First-principles data

With DFT-r2SCAN, we obtain for Co4Mo3NbSi4 in Pm, no. 6 a unit-cell volume (12 atoms) of 151.4 Å³.

Calculations on Ni (nickel) with DFT-PBE yield a unit-cell volume of 43.49 Å³ and a number of atoms in the cell of 4.

With DFT-HSE06, we obtain for BiNa2NbO6 in P21/c, no. 14 a unit-cell volume (Z = 2) of 243.2 Å³.

With DFT-r2SCAN, we obtain for CMo2N3Ta2 in Pmm2, no. 25 a unit-cell volume (Z = 1) of 84.01 Å³.

Calculations on I2O4Pb3Te in Amm2, no. 38 with r2SCAN+rVV10 yield a unit-cell volume (Z = 2) of 442.7 Å³.

Calculations on Cu3Mn4O12 in Im-3 with r2SCAN+U yield a unit-cell volume (Z = 2) of 360.6 Å³.

Calculations on Mg6O8Ru in Fm-3m, no. 225 with DFT-r2SCAN yield a unit-cell volume (Z = 4) of 602.4 Å³.

Calculations on CO6Sr2W in P-1, no. 2 with MACE-MPA-0 (machine-learned potential) yield a unit-cell volume (10 atoms) of 122.4 Å³.

Calculations on GaInSTe3Zn in P1, no. 1 with MACE-MPA-0 (machine-learned potential) yield a unit-cell volume (Z = 1) of 216.5 Å³.

Calculations on Al2P4SiZn in Pmc21, no. 26 with r2SCAN+rVV10 yield a unit-cell volume (Z = 4) of 628.2 Å³.

With DFT-r2SCAN, we obtain for GeTiTm in P4/nmm, no. 129 a unit-cell volume of 121.5 Å³ and a number of formula units Z of 2.

With DFT-HSE06, we obtain for InSeO3F in P21/m a unit-cell volume of 181.0 Å³, a number of atoms in the cell of 12 and a volume per atom of 15.08 Å³.

Calculations on Co2NbSi2 in I4/mmm, no. 139 with DFT (LDA) yield a unit-cell volume of 122.6 Å³ and a number of atoms in the cell of 10.

With r2SCAN+rVV10, we obtain for MoO8ReV in P3m1, no. 156 a unit-cell volume (11 atoms) of 161.1 Å³.

Calculations on CuAu-ordered AsGa2P with DFT-PBE yield a unit-cell volume of 88.90 Å³, a number of formula units Z of 1 and a volume per atom of 22.23 Å³.

With DFT-PBEsol, we obtain for GeSi in P-3m1, no. 164 a unit-cell volume of 85.67 Å³ and a number of formula units Z of 2.

Calculations on Cd3HgTe4 in P-43m, no. 215 with DFT-PBE yield a unit-cell volume of 295.3 Å³ and a number of formula units Z of 1.

With r2SCAN+U+rVV10, we obtain for C10H22CoN4O16P4 in P-1, no. 2 a unit-cell volume of 512.4 Å³ and a number of atoms in the cell of 57.

With PBE+D3(BJ), we obtain for ordered Hf0.8Zr0.2Se2 in C2/m, no. 12 a unit-cell volume (30 atoms) of 726.8 Å³.

Calculations on ordered Ga0.75Al0.25Sb0.75As0.25 in Amm2, no. 38 with CHGNet 0.3.0 (machine-learned potential) yield a unit-cell volume (16 atoms) of 448.3 Å³ and a volume per atom of 28.02 Å³.

Calculations on wurtzite-kesterite Ag2S4SiZn with DFT-PBEsol yield a unit-cell volume (16 atoms) of 323.0 Å³ and a volume per atom of 20.19 Å³.

With PBE+U, we obtain for O9RbV4 in Ama2, no. 40 a unit-cell volume of 957.6 Å³, a number of formula units Z of 4 and a volume per atom of 17.10 Å³.

Calculations on B4VY in P6/mmm, no. 191 with DFT-r2SCAN yield a unit-cell volume of 57.90 Å³, a number of atoms in the cell of 6 and a volume per atom of 9.650 Å³.

Calculations on Mo2NbSe4Te4Ti in Pm, no. 6 with rev-vdW-DF2 yield a unit-cell volume (12 atoms) of 281.6 Å³.

With vdW-DF3-opt1, we obtain for NbSi5C6 in P3m1 a unit-cell volume of 132.8 Å³, a number of formula units Z of 1 and a volume per atom of 11.07 Å³.

Calculations on Ga2OSc6 in Fm-3m, no. 225 with DFT-PBEsol yield a unit-cell volume of 650.0 Å³, a number of formula units Z of 4 and a volume per atom of 18.06 Å³.

With DFT-PBEsol, we obtain for CaIn8La2Y in R3m, no. 160 a unit-cell volume (hexagonal axes) of 928.3 Å³, a number of formula units Z of 3 and a volume per atom of 25.79 Å³.

Calculations on N3NbPb2 in C2/c, no. 15 with DFT-PBEsol yield a unit-cell volume of 871.8 Å³ and a number of atoms in the cell of 48.

With CAM-B3LYP+SOC, we obtain for Ag2KPTe4 in I-42m, no. 121 a unit-cell volume of 548.4 Å³, a number of formula units Z of 2 and a volume per atom of 34.28 Å³.

With PET-OMat-S (machine-learned potential), we obtain for CuPtW2 in Pmm2, no. 25 a unit-cell volume (Z = 1) of 59.63 Å³ and a volume per atom of 14.91 Å³.

Calculations on Cl6MoRbV in P1, no. 1 with r2SCAN+U+rVV10 yield a unit-cell volume of 255.4 Å³, a number of formula units Z of 1 and a volume per atom of 28.38 Å³.

Calculations on TaIrTiAl in F-43m with OFR2 (remark: not the ground state) yield a unit-cell volume (Z = 4) of 248.7 Å³.